First-principles data

Crystal  Symmetry  Theory  Result
ZrP₂S₆  P4₂/m  r2SCAN  static dielectric constant 8.8
MnNi₃C  Pm3̄m  PBE  mass density 7.39 g/cm^3; energy relative to the most stable decomposition products 160 meV per atom; cohesive energy of the solid 5.13 eV/atom; DOS(EF) 1.12 per eV per atom